DFT results

compound & symmetry & theory & result \\
\hline
LaAgMg5 & P4/mmm, #123 & PET-OMAD-S (machine-learned potential) & cell volume (Z = 1) 174.4 Å³; volume per atom 24.91 Å³ \\
MgYPt2 & P4/mmm, #123 & r²SCAN+SOC & cell volume (4 atoms) 73.86 Å³; volume per atom 18.46 Å³ \\
ZrWO4 & I41/amd & r2SCAN & cell volume (Z = 4) 252.2 Å³; volume per atom 10.51 Å³ \\
Tl2S & R3 & rVV10 & cell volume (hexagonal axes) 2484 Å³; number of formula units Z 27 \\
Na4Mn2(P2O7)F6 & P2/c, #13 & r²SCAN+U & cell volume 509.0 Å³; number of atoms in the cell 42 \\
neptunyl(VI) fluoride & R-3m, #166 & r²SCAN+rVV10 & cell volume (hexagonal axes) 226.8 Å³; number of atoms in the cell 15; volume per atom 15.12 Å³ \\
B3AlP3As & Pmm2, #25 & LAK & cell volume 114.9 Å³; number of formula units Z 1 \\
ordered In0.5Ga0.5P & Cmmm, #65 & PET-OMat-S (machine-learned potential) & cell volume 397.7 Å³; number of atoms in the cell 16 \\
InBN2 & P3m1, #156 & PET-OMAD-S (machine-learned potential) & cell volume (Z = 1) 41.86 Å³; volume per atom 10.46 Å³ \\
AgCu2Al2 & R3m, #160 & EAM (force field) & cell volume (hexagonal axes) 225.1 Å³; number of formula units Z 3; volume per atom 15.01 Å³ \\
La6O8(O2) & C2/m & r2SCAN & cell volume 522.2 Å³; number of formula units Z 2 \\
La5Ni2 & C2/c & r2SCAN & cell volume (28 atoms) 817.0 Å³ \\